DFT results

Within r²SCAN+rVV10, lithium(111) on a Ni₃Ge(111) substrate is found to have a work of separation per unit area of 2.13 J/m², a closest atomic contact across the interface of 2.40 Å and a junction contact potential of -2.13 eV.
zinc(0001) on a ruthenium(101̄0) substrate, fit 3 was studied in r²SCAN+rVV10, where its work of separation per unit area equals 3.80 J/m², its closest atomic contact across the interface equals 2.59 Å and its junction contact potential equals -0.759 eV.